First-principles data

compound & space group & functional & enthalpy of formation [eV/atom] \\
\hline
Sc$_6$Sb$_5$Se & C2/m, no. 12 & r2SCAN & -1.24 \\
Co$_4$CuAl$_5$ & P4/mmm, no. 123 & MACE-MPA-0 (machine-learned potential) & -0.53 \\
Ba2AlAu & Amm2 & LDA & -0.45 \\
TaCoB$_2$ & Pnma, no. 62 & r2SCAN & -0.61 \\